Computed values

At the rVV10 level, C (R3̄m, No. 166) shows a cell volume (hexagonal axes) of 108.6 Å³ and a number of atoms in the cell of 12.

At the LDA level, MgPb (R3̄m, No. 166) shows a cell volume (hexagonal axes) of 148.8 Å³ and a number of formula units Z of 3.

At the PBE level, NaFeO₂ (I4̄2d, No. 122) shows a cell volume (16 atoms) of 218.9 Å³ and a volume per atom of 13.68 Å³.

At the PBEsol level, Ba₂LaTaO₆ (R3̄, No. 148) shows a cell volume (hexagonal axes, Z = 3) of 475.6 Å³ and a volume per atom of 15.85 Å³.

According to HSE06, RhPt₃ (Fmmm, No. 69) has a cell volume (Z = 4) of 235.5 Å³ and a volume per atom of 14.72 Å³.

At the r2SCAN+rVV10 level, Tl₂Se₂Br (I4/mmm, No. 139) shows a cell volume (10 atoms) of 288.0 Å³.

According to PBE, SrLa₄HgSe₈ (I4̄, No. 82) has a cell volume of 767.6 Å³, a number of atoms in the cell of 28 and a volume per atom of 27.41 Å³.

At the r2SCAN+rVV10 level, CS₂ (Pnma, No. 62) shows a cell volume of 305.6 Å³ and a number of atoms in the cell of 12.